DFT results

non-SCC DFTB (tight binding) predicts that SiO2 (space group Fd-3m) has a unit-cell volume of 389.2 Å³, a number of formula units Z of 8 and a volume per atom of 16.22 Å³.
r²SCAN gives γ-NaAlO$_{2}$ a volume of the conventional unit cell of 198.8 Å³ and a number of atoms in the cell of 16.
GGA-PBEsol gives ordered PbGe$_{0.5}$Si$_{0.5}$O$_{4}$ (space group Cmm2) a cell volume (24 atoms) of 267.6 Å³.
rVV10 predicts that Ca$_{2}$SCl$_{2}$ (space group R-3m) has a unit-cell volume (hexagonal axes) of 385.3 Å³, a number of formula units Z of 3 and a volume per atom of 25.69 Å³.
r²SCAN predicts that NbIr$_{3}$ (space group P6$_{3}$/mmc) has a conventional cell volume (8 atoms) of 118.6 Å³ and a volume per atom of 14.82 Å³.
GGA-PBEsol predicts that Ag$_{2}$InSbSe$_{4}$ (space group Aem2) has a cell volume V of 880.7 Å³, a number of formula units Z of 4 and a volume per atom of 27.52 Å³.
HSE predicts that Mg3Zn3Te4Se2 (space group P-4m2) has a unit cell volume (Z = 1) of 346.2 Å³.
GFN1-xTB (tight binding) predicts that ordered In$_{0.25}$Ga$_{0.75}$P$_{0.75}$As$_{0.25}$ (space group P1) has a cell volume V (8 atoms) of 186.8 Å³.
SCAN gives cubic Li$_{3}$Bi a unit cell volume of 301.7 Å³ and a number of formula units Z of 4.
r²SCAN gives Li$_{2}$BaP$_{2}$ (space group Fmmm) a cell volume (Z = 4) of 404.4 Å³ and a volume per atom of 20.22 Å³.
r²SCAN gives ScCrMn (space group Amm2) a cell volume V of 421.4 Å³ and a number of formula units Z of 8.
PET-OMat-S (machine-learned potential) gives γ-P$_{3}$N$_{5}$ (space group Imm2) a volume of the unit cell of 154.8 Å³, a number of atoms in the cell of 16 and a volume per atom of 9.674 Å³.
optB88-vdW predicts that RhIrNiAl (space group R3m) has a volume of the conventional unit cell (hexagonal axes) of 328.2 Å³ and a number of atoms in the cell of 24.
r2SCAN+rVV10 gives NaGaS2 (space group C2/c) a unit-cell volume of 1366 Å³ and a number of formula units Z of 16.
GGA-PBEsol gives AgAlS2 (space group Fdd2) a conventional cell volume (Z = 8) of 661.5 Å³.
DFT-LDA gives Si$_{2}$CSn (space group R3m) a unit cell volume (hexagonal axes, Z = 3) of 192.9 Å³.